DFT results

Q: What does CHGNet 0.3.0+D3(BJ) (machine-learned potential) give for Pb2CdI6 (P-31m) (pressure: 6 GPa) (remark: doubtful: it relaxed to a cell whose proportions differ from the given one's by over 8%; without LO-TO splitting)?
A: The maximum zone-center phonon frequency (no LO-TO splitting) is 135 cm⁻¹.

Task: estimate the r2SCAN meta-GGA result for CeAgAsO (P4/nmm).
Answer: EFG V_zz (Ag) 0.13 ×10²¹ V/m², electric field gradient asymmetry η at the silver nucleus 0.00, EFG V_zz (As) 5.40 ×10²¹ V/m², electric field gradient asymmetry η at the arsenic nucleus 0.00, magnitude of C_Q(As) 40.6 MHz and frequency of the uppermost As NQR line 20.3 MHz

Task: estimate the r2SCAN meta-GGA result for BaPtO2 (Cmcm).
Answer: m_e* (DOS) 0.74 m_0, effective DOS N_c (T = 300 K) 1.6e+19 cm^-3, energy separation between the two lowest conduction bands 0.80 eV, m_h* 0.85 m_0, m_dh* 7.5 m_0 and valence-band effective DOS at 300 K 5.2e+20 cm^-3

Q: What does DFT (PBEsol) give for LaY2NC2 (P-3m1) (ε_biax = +2% in the (0001) plane, all other strains zero)?
A: The lowest zone-center optical phonon frequency (negative if imaginary) is 101.5 cm⁻¹.

Q: What does HSE12s give for SrHg2Al2 (I4/mmm)?
A: The lowest zone-center optical phonon frequency (negative if imaginary) is 52.32 cm⁻¹.

Task: estimate the r2SCAN meta-GGA result for CaCuPuS3 (Cmcm).
Answer: energy above the convex hull 32 meV atom⁻¹, atomization energy per atom 4.78 eV per atom, calculated density 5.72 g/cc and formation energy with SOC -1.750 eV per atom

Q: What does r2SCAN meta-GGA give for Zr2AuZn (Amm2)?
A: The Re ε_r at 633 nm wavelength is -2.7 and the imaginary relative permittivity (2nk) at 633 nm is 15.

Task: estimate the DFT (PBEsol) result for Sc3Sn3Si2 (P-62m).
Answer: density of states within about 0.2 eV of the Fermi energy 0.578 states/eV per atom

Task: estimate the r2SCAN+SOC result for an AuAgSb(1 1 0) slab (F-43m) (13.6 Å slab).
Answer: E_surf 0.53 J/m^2

Q: What does r2SCAN with HSE06's shift give for melt-quenched amorphous zinc hafnium oxide (Hf/(Zn+Hf) = 0.26) (remark: a learned potential made the glass)?
A: The refractive index at a wavelength of 633 nm is 2.018.

Task: estimate the r2SCAN meta-GGA result for LiNbIrAl (F-43m).
Answer: shortest Li–Al bond length 2.66 Å, shortest Li–Nb bond length 2.66 Å and shortest Nb–Ir bond length 2.66 Å

Q: What does r2SCAN meta-GGA give for yttrium selenite (P-1)?
A: The Y 4d electron count per atom (filled states) is 1.1, the yttrium 4d band centre (filled states only, valence band top at zero) is -3.15 eV, the Se 4p electron count per atom (filled states) is 2.1, the selenium 4p band centre (filled states only, valence band top at zero) is -4.67 eV, the O 2p electron count per atom (filled states) is 4.9 and the oxygen 2p band centre (filled states only, valence band top at zero) is -2.45 eV.

Task: estimate the r2SCAN meta-GGA result for the (010) surface of Tc2NiRu (Cmcm) (no spin).
Answer: E_surf 2.75 J/m^2

Q: What does r2SCAN meta-GGA give for superfluorous phase B (Mg10Si3O14F4)?
A: The ω_LO,max is 1005 cm⁻¹.

Q: What does r2SCAN and r2SCAN+rVV10 give for C6H4Cu2N2S2 (Ama2) (remark: signs depend on the cell's orientation)?
A: The electronic EO coefficient r13^el is -4.06 pm/V, the electronic EO coefficient r51^el is -2.43 pm/V, the electronic EO coefficient r33^el is -0.69 pm/V, the electronic EO coefficient r23^el is -0.30 pm/V and the electronic EO coefficient r42^el is -0.19 pm/V.

Q: What does DFT-LDA give for LiHf2N3 (P-3m1)?
A: The heat of formation is -1.83 eV per atom.